Calculated properties

crystal & symmetry & method & result \\
\hline
Ca2YAu6 & C2/m & DFT-r2SCAN & Ca-site V$_{zz}$ 0.50 ×10²¹ V/m²; Ca quadrupolar asymmetry parameter η$_Q$ 0.47; abs(C$_Q$) for Ca 0.496 MHz; highest Ca NQR frequency 0.104 MHz; Y-site V$_{zz}$ 3.33 ×10²¹ V/m²; Y quadrupolar asymmetry parameter η$_Q$ 0.35 \\
LaBiTe & Pnma & r²SCAN+rVV10 & ⟨V$_{Bader}$⟩(La) 23.5 Å³; ⟨V$_{Bader}$⟩(Bi) 33.9 Å³; ⟨V$_{Bader}$⟩(Te) 40.7 Å³ \\